First-principles data

At the r²SCAN level, TiMoAl6 (P4/mmm) shows a bulk modulus of 134 GPa.

According to PBEsol with spin–orbit coupling, YPt2Sn (P63/mmc) has a highest phonon energy of 24 meV.

At the r2SCAN+rVV10 level, HfNiAs2 (Pnma) shows a theoretical band gap of 0.00 eV.

At the r²SCAN level, Yb3AuO6 (P-1) shows a mean Bader charge (Yb) of 2.15 e, a mean Bader charge (Au) of 1.13 e and a mean Bader charge (O) of -1.27 e.

According to r2SCAN+U, β-BaV2(P2O7)2 has a hole mass (at 3° from b) of 2.2 m_e and a hole mass (at 18° from the normal to the ab plane) of 7.5 m_e.

At the r2SCAN+rVV10 level, Tl3(SeH)4 (P-1) shows a states at the Fermi level of 0.15 per eV per atom.

According to r2SCAN+rVV10, KTl3U2Te6 (C2/m) has a theoretical least direct gap of 0.60 eV.

At the r²SCAN level, Bi2ZnO6 (P-31m) (for T = 300 K) shows a cubic forces at classical thermal displacements percent of harmonic of 15, a four phonon percent of heat carrying phonons scattering of 9 and a tunnelling percent of conductivity of 8.